Calculated properties

| Crystal | Space group | System | Functional | Result | lab value |
|---|---|---|---|---|---|
| MgZn2SSe2 | I-4m2 | - | PBEsol | softest optical mode frequency at q = 0 (negative if unstable) 60.62 cm^-1; one-third of the trace of the high-frequency dielectric tensor 6.012; isotropically averaged linear thermal expansion coefficient (TEC) at 300 K 5.983 ppm/°C; average Grüneisen parameter at 300 K 0.655; C_p(300 K) 138.96 J/(mol K); entropy at 298.15 K 198.96 J/(mol K) | - |
| BeRh | Pm-3m | - | PBEsol | isotropically averaged linear thermal expansion coefficient (TEC) at 300 K 8.681 ppm/°C; average Grüneisen parameter at 300 K 1.795; C_p(300 K) 42.36 J/(mol K); entropy at 298.15 K 44.02 J/(mol K) | - |
| Li2Ag5In | I4/mmm | - | PBEsol, harmonic | upper bound over lower bound of the lowest phononic bandgap from DFT-PBEsol (taken as 1 without a gap) 1.5; phonon zero-point energy (ZPE) with the PBEsol functional 29.2 meV per atom; S_vib (298 K, PBEsol) 299.2 J/(mol K) | - |
| SrGaSiH | P3m1 | - | PET-OMAD-S (machine-learned potential) | entropy at 298.15 K 103.80 J/(mol K) | - |
| BeSiN2 | P-4m2 | - | r²SCAN, harmonic, at constant volume | C_v (r2SCAN, harmonic, T = 298 K) 49.2 J/(mol K) | - |
| alpha-AlH3 | - | at 1.5 GPa | PBEsol | entropy at 298.15 K 30.332 J/(mol K) | AlH3 (hexagonal, R-3c) at ambient pressure: standard entropy = 7.18 cal/(mol K) (298.15 K, low-temperature calorimetry) |
| KNa3Br4 | Pm-3m | - | PET-OMAD-S (machine-learned potential) | isotropically averaged linear thermal expansion coefficient (TEC) at 300 K 44.14 ppm/°C; average Grüneisen parameter at 300 K 1.838; C_p(300 K) 209.52 J/(mol K); entropy at 298.15 K 370.88 J/(mol K) | - |
| Tb2W2C3 | C2/m | - | PBEsol, quasi-harmonic to first order, at constant pressure, with the electrons' part, if any | constant-pressure heat capacity at 300 K calculated with PBEsol 139.3 J/(mol K) | - |
| Nb3V | Fm-3m | - | PET-OMAD-S (machine-learned potential) | isotropically averaged linear thermal expansion coefficient (TEC) at 300 K 8.846 ppm/°C; average Grüneisen parameter at 300 K 1.633; C_p(300 K) 96.72 J/(mol K); entropy at 298.15 K 143.32 J/(mol K) | - |
| LiMgPtSn | F-43m | element: Pt | PBEsol, harmonic, at constant volume | harmonic lattice specific heat at 298 K computed with the PBEsol functional 91.2 J/(mol K) | - |
| LaSbBr6 | P3 | - | r²SCAN, harmonic, at constant volume | C_v (r2SCAN, harmonic, T = 298 K) 194.4 J/(mol K) | - |
| MoP | P-6m2 | - | PET-OMAD-S (machine-learned potential) | softest optical mode frequency at q = 0 (negative if unstable) 394.6 cm^-1; isotropically averaged linear thermal expansion coefficient (TEC) at 300 K 6.391 ppm/°C; basal-plane linear expansion coefficient α_⊥ at 300 K 8.659 ppm/°C; linear thermal expansion coefficient parallel to the c axis at 300 K 1.854 ppm/°C; average Grüneisen parameter at 300 K 1.622; C_p(300 K) 42.66 J/(mol K) | - |
| LaTh4Ni4 | Immm | temperature: 300 | PET-OMat, anharmonic (SCPH), at 300 K, on a structure that the potential relaxed and DFT didn't | SCPH atomic volume at 300 K using a machine learning interatomic potential 23.70 Å3/atom; vibrational entropy at 300 K by SCPH in a learned potential 433.8 J/(mol K) | - |
| ScCuAs2 | P4/nmm | - | PET-OMAD-S (machine-learned potential) | softest optical mode frequency at q = 0 (negative if unstable) 86.52 cm^-1; isotropically averaged linear thermal expansion coefficient (TEC) at 300 K 11.14 ppm/°C; average Grüneisen parameter at 300 K 1.366; C_p(300 K) 95.92 J/(mol K); entropy at 298.15 K 135.08 J/(mol K) | - |
| Hg2MoO4 | C2/c | - | a learned potential, harmonic, on a structure that the potential relaxed and DFT didn't | upper edge divided by lower edge of the lowest-frequency gap in the phonon spectrum computed with a machine-learning force field (1 without a gap) 1.05; zero-point vibrational energy (ZPVE) from a machine-learning interatomic potential 55.7 meV per atom; vibrational entropy at 298 K from a machine-learning potential 223.3 J/(mol K) | - |
| TiCuSn | P63mc | element: Sn | PBEsol, harmonic | upper bound over lower bound of the lowest phononic bandgap from DFT-PBEsol (taken as 1 without a gap) 1.11; phonon zero-point energy (ZPE) with the PBEsol functional 30.0 meV per atom; S_vib (298 K, PBEsol) 103.2 J/(mol K); harmonic lattice specific heat at 298 K computed with the PBEsol functional 70.8 J/(mol K); Sn-projected mean phonon frequency from PBEsol 140 cm^-1; Sn RMS thermal displacement per Cartesian direction at 298 K from PBEsol 0.080 angstrom | - |
| Ta2ReTc | Fm-3m | - | r²SCAN, harmonic, at constant volume | C_v (r2SCAN, harmonic, T = 298 K) 94.0 J/(mol K) | - |
| ordered Co2Hf0.5Zr0.5Si2 | Cmmm | - | PET-OMAD-S (machine-learned potential) | isotropically averaged linear thermal expansion coefficient (TEC) at 300 K 8.135 ppm/°C; average Grüneisen parameter at 300 K 1.675; C_p(300 K) 107.40 J/(mol K); entropy at 298.15 K 116.40 J/(mol K) | - |
| ordered Rb0.75K0.25Br | Pm-3m | - | PET-OMAD-S (machine-learned potential) | isotropically averaged linear thermal expansion coefficient (TEC) at 300 K 43.32 ppm/°C; average Grüneisen parameter at 300 K 1.745; C_p(300 K) 52.72 J/(mol K); entropy at 298.15 K 106.74 J/(mol K) | - |
| KRh2P2 | I4/mmm | - | PET-OMAD-S (machine-learned potential) | softest optical mode frequency at q = 0 (negative if unstable) 109.9 cm^-1; isotropically averaged linear thermal expansion coefficient (TEC) at 300 K 16.85 ppm/°C; average Grüneisen parameter at 300 K 1.180; C_p(300 K) 114.60 J/(mol K); entropy at 298.15 K 143.60 J/(mol K) | - |
| spinel Co2TiO4 | Fd-3m | - | PET-OMat, harmonic, at constant volume, on a structure that the potential relaxed and DFT didn't | harmonic heat capacity at 298 K by a learned potential 138.6 J/(mol K) | heat capacity = 160 J/(mol K) (300 K) |
| MgCN2 | C2/m | - | PBEsol | isotropically averaged linear thermal expansion coefficient (TEC) at 300 K 10.82 ppm/°C; average Grüneisen parameter at 300 K 1.226; C_p(300 K) 65.60 J/(mol K); entropy at 298.15 K 56.52 J/(mol K) | - |
| GdRuH3 | Pm-3m | element: H | a learned potential, harmonic, on a structure that the potential relaxed and DFT didn't | upper edge divided by lower edge of the lowest-frequency gap in the phonon spectrum computed with a machine-learning force field (1 without a gap) 2.6; zero-point vibrational energy (ZPVE) from a machine-learning interatomic potential 108.9 meV per atom; vibrational entropy at 298 K from a machine-learning potential 94.5 J/(mol K); H-projected average phonon frequency ⟨ω⟩ (ML potential) 900 cm^-1; one-dimensional root-mean-square displacement of hydrogen at 298 K (MLIP) 0.165 angstrom | - |
| ordered Ge0.75Si0.25 | P-4m2 | - | PBEsol | softest optical mode frequency at q = 0 (negative if unstable) 82.01 cm^-1; isotropically averaged linear thermal expansion coefficient (TEC) at 300 K 5.146 ppm/°C; basal-plane linear expansion coefficient α_⊥ at 300 K 5.306 ppm/°C; linear thermal expansion coefficient parallel to the c axis at 300 K 4.827 ppm/°C; average Grüneisen parameter at 300 K 0.683; C_p(300 K) 22.43 J/(mol K) | - |